Calculations on NaReO$_{4}$ (sodium rhenium oxide) (I4$_{1}$/amd) with r2SCAN+rVV10 yield a magnetic moment per atom of 0.00 μB/atom.
With HSE06, we obtain for normal spinel CoGa$_{2}$O$_{4}$ (remark: not the ground state) a magnetic moment per atom of 0.43 μB/atom.